DFT results

formula, symmetry, case, theory, remark, surface energy [J/m²]
Ba4LaO(BO3)3, Cm, (001) surface, r²SCAN, -, 0.65
Nb3V, "Fm-3m, cubic", (310) slab, r²SCAN, -, 2.43
TaAu2, P6/mmm, (10-11) surface, r²SCAN, -, 1.70
IrCoGe4, "P4/mmm, tetragonal", "(101) slab, 6.6-Å-thick slab", PBEsol, -, 0.92
Ca2Ag, "I4/mcm, tetragonal", "(100) slab, 14.8-Å-thick slab", r²SCAN, -, 0.69
Cu2CdGeTe3Se, "Cm, monoclinic", (001) slab, r2SCAN+rVV10, -, 0.45
BeB2, P6/mmm, (0001) surface, r2SCAN+rVV10, -, 0.80
HfZr7, "Immm, orthorhombic", (001) slab, r²SCAN, -, 2.03
Zr2MnRh, "P4/mmm, tetragonal", "(110) slab, 6.8-Å-thick slab", HSE06, doubtful: it includes the strain energy of another functional's geometry, 1.39
Sc3SnO, "P4/mbm, tetragonal", "(100) slab, 6.2-Å-thick slab", r²SCAN, -, 1.29
Fe2Ga3, "P-3m1, trigonal", "(0001) slab, 4.9-Å-thick slab", r²SCAN, -, 1.69
AgMgCdAlTe4, "I-4, tetragonal", (103) slab, r2SCAN+rVV10, -, 0.52
TmRuZn, "Pnma, orthorhombic", (101) slab, r²SCAN, -, 1.54
Bi3SbSe6, "R3m, rhombohedral", (0001) slab, r2SCAN+rVV10, -, 0.15
ScWOs, "Imma, orthorhombic", (001) slab, r²SCAN, -, 2.81
HfNiGe, F-43m, "(110) surface, no spin", r²SCAN, -, 2.39
Nb3CN2, P21, "(010) surface, 15.6 Å film", PBEsol, -, 2.66
titanium monoxide (TiO), "Fm-3m, cubic", (111) slab, PBEsol, perhaps lowered by a distortion, 1.07
KSmB12, "Fm-3m, cubic", (311) slab, PBEsol, -, 2.47
Cd2HgSSe2, "P3m1, trigonal", "(11-20) slab, 6.4-Å-thick slab", LDA, -, 0.43
Hf3TiIn, Cmcm, "(001) surface, 8.7 Å film", r2SCAN+SOC, doubtful: it includes the strain energy of another functional's geometry, 1.75
LiGaGe2N4, "I-42m, tetragonal", (102) slab, r²SCAN, -, 1.98
BeZnGe2As4, I-4, (102) surface, r²SCAN, -, 0.84
alpha-PbO2-type zinc difluoride, -, (010) slab, r²SCAN, -, 0.64
CsAu4Sb12, "Im-3, cubic", (100) slab, r²SCAN, -, 0.33
Nd3ON2, P-3m1, (01-13) surface, r²SCAN, -, 1.12
melilite-type Na2LiBe2F7, -, "(100) slab, outermost layer F, subsurface Na", r²SCAN, -, 0.56
Sr2La2Mg2TaSbO12, "P1, triclinic", (11-2) slab, r²SCAN, -, 1.50
double hexagonal close-packed iron monohydride, -, (20-23) slab, r²SCAN, -, 1.35
trigonal Na3InCl6, -, "(0001) slab, 12.4-Å-thick slab", r2SCAN+D4, -, 0.16
PbIn2S4, Pnma, (001) surface, r2SCAN+rVV10, -, 0.59
Ag6Ga5, "Cm, monoclinic", (100) slab, r²SCAN, -, 0.68